DFT results

Q: What does r²SCAN give for the (118) Mn$_2$Ir surface (I4$_1$/amd)?
A: The work function is 4.60 eV.

Task: estimate the r²SCAN result for Hf$_{10}$Ga$_6$N (P$\bar{3}$1m).
Answer: mean Bader basin volume (Hf) 16.1 Å³, mean Bader basin volume (Ga) 22.6 Å³ and mean Bader basin volume (N) 12.5 Å³

Q: What does r²SCAN give for Y10Ga3Te3 (P-62m)?
A: The elastic constant (C11) is 129 GPa, the elastic constant (C12) is 51.3 GPa, the elastic constant (C13) is 32.5 GPa, the elastic constant (C33) is 105 GPa and the elastic constant (C44) is 40.5 GPa.

Task: estimate the r2SCAN+U result for TlNpO(PO$_4$) (C2/c).
Answer: magnetisation 0.27 T

Task: estimate the r2SCAN with HSE06 band edges result for a missing S atom in Ga$_2$S$_3$ (gallium(III) sulfide) (Imm2) (2a position with (x, y, z) = (0, 0, 0.24)).
Answer: transition level above valence band (+2/0) 0.07 eV, transition level below conduction band (+2/0) 2.51 eV, transition level above valence band (0/-1) 2.05 eV, transition level below conduction band (0/-1) 0.53 eV, transition level above valence band (-1/-2) 2.14 eV and transition level below conduction band (-1/-2) 0.45 eV

Task: estimate the r2SCAN+rVV10 shifted to the HSE06 gap result for Cs2Rb2BeSb2 (R-3m).
Answer: refractive index at 589 nm (across c) 2.50 and refractive index at 589 nm (along c) 3.17

Q: What does PBE0 give for the C–Zr complex ($\mathrm{C_{Al}}$–$\mathrm{Zr_{Al}}$) in corundum (aluminum oxide)?
A: The binding energy (positive if they attract) (C_Al(+1) + Zr_Al(+1) → C_Al–Zr_Al(+2)) is 0.66 eV.

Task: estimate the r2SCAN+rVV10 result for Cs$_2$ZnSe$_2$ (Ibam).
Answer: formation energy -1.26 eV/atom